Simulation summary

Ca₂Pd₆Sb [C2/m] / r2SCAN / unscreened Drude plasma energy: 4.01 eV / minimum principal-axis bare plasma energy ħω_p,min: 3.53 eV / plasmonic quality factor −ε1/ε2 at 633 nm: 0.36 / αs (opaque sample): 40 % / T_lum (film thickness 10 nm): 32 % / spectral width of the indefinite-permittivity range: 0.00 eV
Sr₆RhPd [Amm2] / r²SCAN+rVV10 / unscreened Drude plasma energy: 2.38 eV / minimum principal-axis bare plasma energy ħω_p,min: 1.95 eV / position of the lowest plasmon resonance: 5.90 eV / plasmonic quality factor −ε1/ε2 at 633 nm: 0.48 / αs (opaque sample): 43 % / T_lum (film thickness 10 nm): 43 %
La₅Cu [P4/mmm] / r2SCAN / unscreened Drude plasma energy: 3.06 eV / minimum principal-axis bare plasma energy ħω_p,min: 2.00 eV / position of the lowest plasmon resonance: 9.49 eV / plasmonic quality factor −ε1/ε2 at 633 nm: 0.36 / αs (opaque sample): 35 % / T_lum (film thickness 10 nm): 21 %
YNi₂Al₃ [Cmcm] / r2SCAN / unscreened Drude plasma energy: 3.74 eV / minimum principal-axis bare plasma energy ħω_p,min: 3.15 eV / position of the lowest plasmon resonance: 15.45 eV / αs (opaque sample): 47 % / T_lum (film thickness 10 nm): 30 % / spectral width of the indefinite-permittivity range: 0.00 eV
Ca2ZnP [Amm2] / r2SCAN / unscreened Drude plasma energy: 2.64 eV / minimum principal-axis bare plasma energy ħω_p,min: 0.84 eV / position of the lowest plasmon resonance: 13.45 eV / αs (opaque sample): 60 % / T_lum (film thickness 10 nm): 30 % / spectral width of the indefinite-permittivity range: 1.03 eV
Ca5Mg2Al [Pbam] / r2SCAN / unscreened Drude plasma energy: 2.82 eV / minimum principal-axis bare plasma energy ħω_p,min: 2.58 eV / position of the lowest plasmon resonance: 9.72 eV / plasmonic quality factor −ε1/ε2 at 633 nm: 1.1 / αs (opaque sample): 29 % / T_lum (film thickness 10 nm): 47 %
CaIrAl₄ [Pmma] / r2SCAN / unscreened Drude plasma energy: 3.84 eV / minimum principal-axis bare plasma energy ħω_p,min: 3.25 eV / position of the lowest plasmon resonance: 15.67 eV / αs (opaque sample): 47 % / T_lum (film thickness 10 nm): 15 % / spectral width of the indefinite-permittivity range: 0.00 eV
Mg₈Cu₂Ag [C2/m] / r2SCAN / unscreened Drude plasma energy: 6.48 eV / minimum principal-axis bare plasma energy ħω_p,min: 6.24 eV / position of the lowest plasmon resonance: 11.12 eV / plasmonic quality factor −ε1/ε2 at 633 nm: 1.3 / αs (opaque sample): 19 % / T_lum (film thickness 10 nm): 18 %
Pd₂AuAl₃ [P4/mmm] / r2SCAN / unscreened Drude plasma energy: 7.77 eV / minimum principal-axis bare plasma energy ħω_p,min: 7.32 eV / position of the lowest plasmon resonance: 18.01 eV / plasmonic quality factor −ε1/ε2 at 633 nm: 0.14 / αs (opaque sample): 30 % / T_lum (film thickness 10 nm): 28 %
MgAgSb [Pnma] / r2SCAN / unscreened Drude plasma energy: 1.83 eV / minimum principal-axis bare plasma energy ħω_p,min: 1.51 eV / position of the lowest plasmon resonance: 13.48 eV / threshold photon energy ħω_ib for interband absorption: 0.30 eV / αs (opaque sample): 53 % / T_lum (film thickness 10 nm): 15 %
ordered PtGa₀.₇₅Al₀.₂₅ [R3] / r2SCAN / unscreened Drude plasma energy: 3.18 eV / position of the lowest plasmon resonance: 18.18 eV / αs (opaque sample): 46 % / T_lum (film thickness 10 nm): 21 % / spectral width of the indefinite-permittivity range: 0.00 eV / average interband contribution to Im(ε) in the 800–2500 nm range: 26
Nb₃As [P4₂/n] / r2SCAN / unscreened Drude plasma energy: 1.95 eV / position of the lowest plasmon resonance: 21.35 eV / αs (opaque sample): 39 % / T_lum (film thickness 10 nm): 18 % / spectral width of the indefinite-permittivity range: 0.00 eV / average interband contribution to Im(ε) in the 800–2500 nm range: 53
Y₃Pd₂Al₉ [Immm] / r2SCAN / unscreened Drude plasma energy: 3.00 eV / minimum principal-axis bare plasma energy ħω_p,min: 2.49 eV / position of the lowest plasmon resonance: 14.84 eV / αs (opaque sample): 41 % / T_lum (film thickness 10 nm): 18 % / spectral width of the indefinite-permittivity range: 0.00 eV
V₆PdAs [Pm-3] / r2SCAN / unscreened Drude plasma energy: 2.88 eV / position of the lowest plasmon resonance: 18.36 eV / plasmonic quality factor −ε1/ε2 at 633 nm: 0.36 / αs (opaque sample): 33 % / T_lum (film thickness 10 nm): 15 % / average interband contribution to Im(ε) in the 800–2500 nm range: 64
Pd₃Pt₄Sn [Pmma] / r2SCAN / unscreened Drude plasma energy: 4.25 eV / minimum principal-axis bare plasma energy ħω_p,min: 3.69 eV / position of the lowest plasmon resonance: 22.39 eV / plasmonic quality factor −ε1/ε2 at 633 nm: 0.57 / αs (opaque sample): 31 % / T_lum (film thickness 10 nm): 23 %
RhPd2AuIn4 [R-3m] / r2SCAN / unscreened Drude plasma energy: 6.55 eV / minimum principal-axis bare plasma energy ħω_p,min: 5.86 eV / position of the lowest plasmon resonance: 11.26 eV / plasmonic quality factor −ε1/ε2 at 633 nm: 0.49 / αs (opaque sample): 35 % / T_lum (film thickness 10 nm): 37 %
Ti₃Zn [Pm-3n] / r2SCAN / unscreened Drude plasma energy: 2.45 eV / position of the lowest plasmon resonance: 16.51 eV / plasmonic quality factor −ε1/ε2 at 633 nm: 0.37 / αs (opaque sample): 34 % / T_lum (film thickness 10 nm): 21 % / average interband contribution to Im(ε) in the 800–2500 nm range: 61
Pd₄AgSe [P2₁/m] / r2SCAN / unscreened Drude plasma energy: 3.06 eV / minimum principal-axis bare plasma energy ħω_p,min: 2.27 eV / plasmonic quality factor −ε1/ε2 at 633 nm: 0.28 / αs (opaque sample): 39 % / T_lum (film thickness 10 nm): 25 % / spectral width of the indefinite-permittivity range: 0.00 eV
Y₆InP₂S₃ [C2/m] / r2SCAN / unscreened Drude plasma energy: 3.18 eV / minimum principal-axis bare plasma energy ħω_p,min: 2.99 eV / position of the lowest plasmon resonance: 16.43 eV / αs (opaque sample): 58 % / T_lum (film thickness 10 nm): 52 % / spectral width of the indefinite-permittivity range: 0.00 eV
Sr3Al3Si2 [Cmcm] / r2SCAN / unscreened Drude plasma energy: 2.35 eV / minimum principal-axis bare plasma energy ħω_p,min: 1.18 eV / position of the lowest plasmon resonance: 12.15 eV / αs (opaque sample): 54 % / T_lum (film thickness 10 nm): 31 % / spectral width of the indefinite-permittivity range: 0.26 eV
VRhSb [F-43m] / r2SCAN / unscreened Drude plasma energy: 2.46 eV / position of the lowest plasmon resonance: 16.06 eV / αs (opaque sample): 54 % / T_lum (film thickness 10 nm): 22 % / average interband contribution to Im(ε) in the 800–2500 nm range: 19
ZrCuGeSb [P4/nmm] / r2SCAN / unscreened Drude plasma energy: 2.92 eV / minimum principal-axis bare plasma energy ħω_p,min: 1.53 eV / position of the lowest plasmon resonance: 16.85 eV / αs (opaque sample): 47 % / T_lum (film thickness 10 nm): 23 % / spectral width of the indefinite-permittivity range: 0.00 eV
HfPt₄Zn₂In [P4/mmm] / r2SCAN / unscreened Drude plasma energy: 5.78 eV / minimum principal-axis bare plasma energy ħω_p,min: 1.96 eV / position of the lowest plasmon resonance: 13.13 eV / αs (opaque sample): 41 % / T_lum (film thickness 10 nm): 24 % / spectral width of the indefinite-permittivity range: 0.00 eV
Ag₅Au₂Te₄ [C2/m] / r²SCAN+rVV10 / unscreened Drude plasma energy: 2.07 eV / minimum principal-axis bare plasma energy ħω_p,min: 0.82 eV / position of the lowest plasmon resonance: 11.54 eV / αs (opaque sample): 65 % / T_lum (film thickness 10 nm): 41 % / spectral width of the indefinite-permittivity range: 0.00 eV
Ho₅Ge₃C [P6₃/mcm] / r2SCAN / unscreened Drude plasma energy: 1.97 eV / minimum principal-axis bare plasma energy ħω_p,min: 1.16 eV / position of the lowest plasmon resonance: 15.56 eV / αs (opaque sample): 53 % / T_lum (film thickness 10 nm): 30 % / spectral width of the indefinite-permittivity range: 0.00 eV
MnNi₄Pt₄ [I4/mmm] / r2SCAN / unscreened Drude plasma energy: 5.49 eV / minimum principal-axis bare plasma energy ħω_p,min: 5.43 eV / plasmonic quality factor −ε1/ε2 at 633 nm: 0.44 / αs (opaque sample): 32 % / T_lum (film thickness 10 nm): 20 % / spectral width of the indefinite-permittivity range: 0.00 eV
Sm₂Zn₁₇ [R-3m] / r2SCAN / unscreened Drude plasma energy: 4.35 eV / minimum principal-axis bare plasma energy ħω_p,min: 4.27 eV / position of the lowest plasmon resonance: 12.59 eV / αs (opaque sample): 36 % / T_lum (film thickness 10 nm): 14 % / spectral width of the indefinite-permittivity range: 0.00 eV
CaNiIn₂ [Cmcm] / r2SCAN / unscreened Drude plasma energy: 4.64 eV / minimum principal-axis bare plasma energy ħω_p,min: 3.68 eV / position of the lowest plasmon resonance: 11.94 eV / αs (opaque sample): 41 % / T_lum (film thickness 10 nm): 26 % / spectral width of the indefinite-permittivity range: 0.00 eV
Au4Zn3 [Im-3m] / r2SCAN / unscreened Drude plasma energy: 8.37 eV / plasmonic quality factor −ε1/ε2 at 633 nm: 2.5 / αs (opaque sample): 14 % / T_lum (film thickness 10 nm): 34 % / average interband contribution to Im(ε) in the 800–2500 nm range: 40
Ni₃As [Cmcm] / r2SCAN / unscreened Drude plasma energy: 3.58 eV / minimum principal-axis bare plasma energy ħω_p,min: 3.08 eV / position of the lowest plasmon resonance: 18.44 eV / plasmonic quality factor −ε1/ε2 at 633 nm: 0.31 / αs (opaque sample): 37 % / T_lum (film thickness 10 nm): 26 %
LaRhPdSnSb [P4/nmm] / r2SCAN / unscreened Drude plasma energy: 4.45 eV / minimum principal-axis bare plasma energy ħω_p,min: 3.46 eV / position of the lowest plasmon resonance: 12.92 eV / plasmonic quality factor −ε1/ε2 at 633 nm: 0.01 / αs (opaque sample): 46 % / T_lum (film thickness 10 nm): 40 %
HfV₂B₄ [Immm] / r2SCAN / unscreened Drude plasma energy: 3.29 eV / minimum principal-axis bare plasma energy ħω_p,min: 3.04 eV / position of the lowest plasmon resonance: 23.03 eV / αs (opaque sample): 43 % / T_lum (film thickness 10 nm): 23 % / spectral width of the indefinite-permittivity range: 0.00 eV